Simulation summary

Crystal, Space group, Case, Functional, Remark, Result
In2ZnBiO6, R3, -, r²SCAN, -, In 5s orbital occupancy per atom 0.6; normalized first moment of the occupied In 5s projected density of states about the VBM -6.02 eV; In 5p orbital occupancy per atom 0.7; normalized first moment of the occupied In 5p projected density of states about the VBM -4.35 eV; O 2p orbital occupancy per atom 5.0; normalized first moment of the occupied O 2p projected density of states about the VBM -3.43 eV
WCaBa2O6, I4/m, Tm_Ca, r2SCAN with HSE06 band edges, further charges may be stable; 4f levels left out, (+/0) defect level above the top of the valence band 3.97 eV; (+/0) defect level below the bottom of the conduction band 0.36 eV
Os2YbSi2, I4/mmm, -, r²SCAN, -, total magnetic moment per atom 0.00 μ_B/atom
NiZnSr3O6, R-3c, -, r2SCAN+U, -, electron density-of-states effective mass 22 m_0; conduction-band effective DOS at room temperature 2.6e+21 cm⁻³; spacing of the two lowest CBs 0.00 eV; hole mass 2.8 m_0; density of states effective mass of holes 8.4 m_0; effective density of states at the valence band edge at room temperature 6.1e+20 cm⁻³
Li2NiSn3O8, R-3m, -, r2SCAN+U, -, Neel temperature 11 K; mean-field estimate of the ordering temperature 17 K; Curie–Weiss temperature -21 K; magnon band width 4.8 meV; largest spin-wave velocity 3.6 km/s; magnon velocity (minimum) 1.5 km/s
Zn2NbTi5, I4/mmm, -, r²SCAN, -, Nb atomic magnetic moment μ(Nb) -0.32 μ_B
NiSi, Pmmn, +1.8% shear strain between [010] and [100], optB86b-vdW, -, D(E) averaged from about 0.2 eV below to about 0.2 eV above E_F 0.290 states/eV per atom; average v_F 5.826 10⁵ m/s; elastic strain energy 1.420 meV atom⁻¹; tangential stress 2.176 GPa
tolbachite (CuCl2), -, -, r2SCAN+rVV10 and HSE06, -, highest polar LO phonon frequency 327 1/cm
Zn9Ni2Ba, I41/amd, -, r²SCAN, -, "intraband plasma frequency 3.13 eV; rms band velocity at the Fermi level 3.13 ×10⁵ m/s; ρ·λ 17.5 ×10⁻¹⁶ Ω m²; ħω_p,min 2.99 eV; ħω_p (max) 3.38 eV; ρ × λ (best axis) 15.3 ×10⁻¹⁶ Ω m²"
GaMg, P4/mmm, -, r²SCAN, -, spectral reflectance R(λ) at 450 nm 76 %; spectral reflectance R(λ) at 550 nm 69 %; spectral reflectance R(λ) at 633 nm 76 %; spectral reflectance R(λ) at 650 nm 74 %
Ga4In2Ba, Immm, -, r²SCAN, -, elastic modulus c44 26.2 GPa; elastic modulus c55 38.1 GPa; elastic modulus c66 30.3 GPa
L12 Ru3Nb(111) surface, Pm-3m, terminated by Ru3Nb over Ru3Nb, r²SCAN, -, work function 4.65 eV
Ga3Pt12Ir, P4/mmm, -, r²SCAN, -, D(E) averaged from about 0.4 eV below to about 0.4 eV above E_F 0.820 states/eV per atom
FeMgGe, Pnma, -, r²SCAN, -, Fe 3d partial density of states at the Fermi level per eV per Fe atom 0.50; Ge 4s partial density of states at the Fermi level per eV per Ge atom 0.015; Ge 4p partial density of states at the Fermi level per eV per Ge atom 0.22
Mg2CuO3(001) surface, C2/m, terminated by Mg over O, r²SCAN, -, half the trace of the surface stress tensor (tensile positive) 1.5 N/m
SnNi3Se4, Amm2, -, GGA-PBEsol, doubtful: it relaxed to a cell whose proportions differ from the given one's by over 8%, volume per atom 20.2 Å3/atom
BaSe2O5, P21/c, -, r²SCAN, -, phonon contribution to the Helmholtz free energy (T = 50 K) 59 meV atom⁻¹; phonon contribution to the Helmholtz free energy (T = 100 K) 56 meV atom⁻¹; phonon contribution to the Helmholtz free energy (T = 200 K) 41 meV atom⁻¹; phonon contribution to the Helmholtz free energy (T = 298 K) 18 meV atom⁻¹; phonon contribution to the Helmholtz free energy (T = 600 K) -90 meV atom⁻¹; phonon contribution to the Helmholtz free energy (T = 1000 K) -288 meV atom⁻¹
Cu2ScSi, Cmcm, -, r²SCAN, -, ε_1 at 633 nm 0.72; imaginary relative permittivity (2nk) at 633 nm 22
SnHgCu2Se2S2, C2, -, HSE06, -, calculated band gap 0.59 eV
In2CoTeO8, Cmmm, -, r2SCAN+U, -, density of electronic states at ε_F 0.20 per eV per atom
A15 Nb3Te(111) surface, -, terminated by half a plane of Nb over Te, r²SCAN, -, surface energy σ 1.85 J/m²
Fe9ZrSc2, R-3m, -, r²SCAN, -, Zr quadrupolar coupling constant C_Q (absolute value) 31.2 MHz; frequency of the uppermost Zr NQR line 9.36 MHz
MgZrN2, I41/amd, "(001) surface, ending in N over MgZr", r²SCAN, -, occupied surface-state level above the bulk VBM 0.33 eV; half the trace of the surface stress tensor (tensile positive) 3.5 N/m
NO2TaF6, Cmmm, -, HSE06, -, calculated E_g (direct) 6.12 eV; calculated energy gap including spin-orbit interaction 6.06 eV; calculated E_g^dir (with SOC) 6.12 eV